Computed values

r2SCAN predicts that Lu4CoIr3 (Im-3m, no. 229) has a magnetic moment per formula unit of 0.00 μB. r²SCAN+rVV10 predicts that LaBC (C2/m, no. 12) has a total spin moment per formula unit of 0.00 μB. PBE predicts that Mg7Ti (P-6m2, no. 187) (remark: another spin order may be lower) has a net moment of 1.44 μB/formula unit. PBE0 predicts that La2WO6 (I-42m, no. 121) has a magnetic moment per formula unit of 0.00 μB. r2SCAN gives NaLi2Sc4W5Co2 (P4/mmm, no. 123) (remark: the magnetic order is undecided) a total spin moment of 0.52 μB/formula unit. PBE gives CeRe4B4 (P42/n) a net magnetic moment of 0.43 μB per formula unit. r²SCAN+rVV10 predicts that AgHg8Zn3Se12 (P1, no. 1) has a magnetic moment per formula unit of 0.00 μB. HSE06 predicts that Cu2ZnVS4 (I-4, no. 82) (remark: another spin order may be lower) has a magnetic moment per formula unit of 1.00 μB.